Simulation summary

AuSbTe (space group C2/c) by r²SCAN (remark: doubtful: two programs disagree under PBEsol) -> unit cell volume (Z = 8) 682.3 Å³
SrIrPtGe2 (space group P4/nmm) by r²SCAN -> volume of the unit cell (10 atoms) 191.4 Å³
BaMg2Bi2O8 (space group R-3) by GGA-PBEsol -> unit-cell volume (hexagonal axes, Z = 3) 563.8 Å³
Zr4CoN2 (space group Cmcm) by r²SCAN -> unit cell volume 420.6 Å³, number of atoms in the cell 28
CdSiP2 (space group I-42d) by PET-OMAD-S (machine-learned potential) -> volume of the unit cell 334.7 Å³, number of atoms in the cell 16
NbSi5C3Ge3 (space group P3m1) by GGA-PBE -> conventional cell volume 193.2 Å³, number of formula units Z 1
SrHfN2O8 (space group P-3) by r²SCAN -> unit-cell volume (12 atoms) 137.3 Å³, volume per atom 11.44 Å³
Na3Ni3CrO8 (space group R-3m) by PBE+U -> cell volume (hexagonal axes) 497.7 Å³, number of atoms in the cell 45
LuMoN3 (space group C2/c) by r²SCAN -> volume of the unit cell (40 atoms) 590.4 Å³
CdTiSO6 (space group P312) by DFT-LDA -> volume of the unit cell 93.31 Å³, number of formula units Z 1, volume per atom 10.37 Å³
RbFe2Cl2F5 (space group P21/m) by r²SCAN+rVV10 -> unit cell volume 383.2 Å³, number of formula units Z 2
YSc2Ge4 (space group Immm) by PET-OMAD-S (machine-learned potential) -> unit cell volume (14 atoms) 273.1 Å³
Co3Ru (space group P-6m2) by r²SCAN+rVV10 (remark: doubtful) -> cell volume (Z = 1) 45.98 Å³
PbGe11O16 (space group C222) by GGA-PBEsol -> unit cell volume 769.9 Å³, number of formula units Z 2, volume per atom 13.75 Å³
B19 MoIr by r²SCAN -> unit-cell volume 59.17 Å³, number of formula units Z 2
SnSiO4 (space group Cmmm) by PBE+D3 -> cell volume V (12 atoms) 123.8 Å³, volume per atom 10.32 Å³
Y2InGa2N5 (space group I4mm) by GGA-PBEsol -> conventional cell volume (Z = 2) 245.8 Å³, volume per atom 12.29 Å³
L10 PtZn by PET-MAD-S 1.6 (machine-learned potential) -> cell volume V 28.32 Å³, number of formula units Z 1
SrSnSe2 (space group Pmn21) by r²SCAN+rVV10 -> unit cell volume (8 atoms) 233.4 Å³, volume per atom 29.17 Å³
MgCdHgZnTe4 (space group Pm) by MACE-MPA-0 (machine-learned potential) -> unit cell volume (8 atoms) 276.2 Å³, volume per atom 34.53 Å³
Hf2Mn2Si2C (space group C2/m) by r²SCAN -> unit cell volume (14 atoms) 192.6 Å³, volume per atom 13.76 Å³
Ti3AlH (space group Pm-3m) by r²SCAN -> unit-cell volume (5 atoms) 67.15 Å³
MnNpBr6 (space group R-3) by r²SCAN+U -> volume of the conventional unit cell (hexagonal axes) 758.4 Å³, number of atoms in the cell 24, volume per atom 31.60 Å³
TiAl8 (space group I4/mmm) by r²SCAN -> unit cell volume (Z = 2) 286.6 Å³
Y4AsP2 (space group R-3m) by r²SCAN -> unit cell volume (hexagonal axes, Z = 3) 540.1 Å³, volume per atom 25.72 Å³
NaCl-type YSb by MS-PBEl -> cell volume 238.9 Å³, number of atoms in the cell 8
ZrSiO4 (space group P321) by MACE-MPA-0 (machine-learned potential) -> cell volume 249.8 Å³, number of formula units Z 2, volume per atom 20.82 Å³
K2GaH5 (space group P4/mmm) by PBEsol+D3(BJ) -> unit cell volume (Z = 1) 112.6 Å³
wurtz-stannite Cu2ZnSiS4 by HSE -> unit cell volume (Z = 2) 292.5 Å³, volume per atom 18.28 Å³
Ba3NF3 (space group Pm-3m) by GGA-PBEsol -> unit cell volume (Z = 1) 162.7 Å³
orthorhombic ZnSiN2 (space group Pna21) by PET-OMAD-S (machine-learned potential) -> cell volume (16 atoms) 164.3 Å³
TlPb6NiSbSi6O21 (space group R-3) by r²SCAN -> conventional cell volume (hexagonal axes, Z = 6) 3227 Å³